Computed values

r²SCAN predicts that triclinic TlH$_{2}$PO$_{4}$ (P$\bar{1}$) has a formation energy from the elements of -1.67 eV atom⁻¹.

r²SCAN+rVV10 with HSE06 band edges gives Al at the Mg position in monoclinic CdMg$_{2}$Se$_{3}$ (Cc) (under growth conditions most conducive to the defect, on the 4a site at (0, 0.08, 0)) a ΔH$_{f}$ (E$_{F}$ = E$_{VBM}$ + E$_{g}$/2) of -0.43 eV.

HSE06+D3 predicts that monoclinic C$_{8}$H$_{4}$N$_{2}$ (P2$_{1}$/c) (P = 4.5 GPa) has a computed lowest direct bandgap of 3.687 eV.

HSE06+SOC predicts that n-type conduction in orthorhombic MgBaTe$_{2}$O$_{7}$ (Ama2) has a peak τ-scaled power factor σS²/τ at 300 K of 8.8 ×10¹⁰ W/(m K² s), a peak τ-scaled power factor σS²/τ at 600 K of 17 ×10¹⁰ W/(m K² s) and a peak τ-scaled power factor σS²/τ at 900 K of 24 ×10¹⁰ W/(m K² s).

HSE06+SOC predicts that free holes in rhombohedral ZnN$_{2}$O$_{6}$ (R$\bar{3}$) (remark: The holes are so heavy that they may hop rather than move in bands, which the calculation assumes) has a Seebeck coefficient at 900 K and a carrier concentration of 1e+18 cm⁻³ of 839 uV/K, a Seebeck coefficient at 900 K and a carrier concentration of 1e+19 cm⁻³ of 641 uV/K, a Seebeck coefficient at 900 K and a carrier concentration of 1e+20 cm⁻³ of 442 uV/K and a Seebeck coefficient at 900 K and a carrier concentration of 1e+21 cm⁻³ of 242 uV/K.

r²SCAN gives monoclinic Zn$_{3}$AsP (P2$_{1}$/m) an atomic volume of 19.4 A^3/atom.

r²SCAN+rVV10 predicts that orthorhombic Y$_{4}$SbSe$_{3}$ (Cmmm) has a V$_{zz}$ at the Sb nucleus of 0.80 ×10²¹ V/m², an antimony electric field gradient (EFG) asymmetry parameter of 0.86, an abs(C$_{Q}$) for Sb of 10.5 MHz and a maximum antimony nuclear quadrupole resonance (NQR) frequency of 2.84 MHz.

r²SCAN gives tetragonal Al$_{4}$RuCaSi$_{2}$ (P4/mmm) an average atomic basin volume of calcium from Bader analysis of 13.7 Å^3, an average atomic basin volume of ruthenium from Bader analysis of 37.0 Å^3, an average atomic basin volume of aluminum from Bader analysis of 8.1 Å^3 and an average atomic basin volume of silicon from Bader analysis of 29.5 Å^3.

r²SCAN predicts that Sn2Mo3O8 (R3m) has a bulk modulus K of 39 GPa.

PET-OMat-S (machine-learned potential) predicts that Ag at the Ta position in cubic Cr$_{2}$Ta (Fd$\bar{3}$m) (on 1 of 8 sublattice sites) has a substitution energy of 2.15 eV.

r²SCAN predicts that hexagonal In$_{6}$Y$_{2}$La (P6/mmm) has a V$_{zz}$ at the In nucleus of 4.08 ×10²¹ V/m², an indium electric field gradient (EFG) asymmetry parameter of 0.77, an abs(C$_{Q}$) for In of 76.2 MHz and a maximum indium nuclear quadrupole resonance (NQR) frequency of 12.1 MHz.

HSE predicts that the (0001) surface plane of hexagonal Nb$_{6}$Ba$_{3}$Si$_{4}$O$_{26}$ (P$\bar{6}$2m) (6 O termination above 3 Nb, from the bulk band edges) has a surface IP of 9.12 eV.

GGA-PBEsol gives SrGeP (P4/nmm) an atomic volume of 25.2 A^3/atom.

HISS predicts that AlLa2Y (I-4m2) has a lowest zone-center optical phonon frequency (negative if imaginary) of -72.94 cm^-1.

r²SCAN predicts that tetragonal Al$_{2}$SbO$_{6}$ (P4$_{2}$/mnm) (remark: metallic, and in good metals electrons carry most of the heat) has a B/G ratio of 1.98, a longitudinal wave speed c$_{L}$ of 8.50 km/s, a transverse sound velocity of 4.67 km/s, an average elastic wave velocity v$_{m}$ of 5.21 km/s, a Debye temperature θ$_{D}$ of 723 K and a theoretical minimum κ$_{L}$ of 2.2 W/(m·K).

r²SCAN+rVV10 with HSE06 band edges gives F on Te's site in HgTe (P3221) (in the growth that favours it most) a charge-state +1 formation energy (E$_{F}$ at the VB maximum) of 0.36 eV, a charge-state 0 formation energy (E$_{F}$ at the VB maximum) of 1.18 eV and a charge-state -1 formation energy (E$_{F}$ at the VB maximum) of 1.19 eV.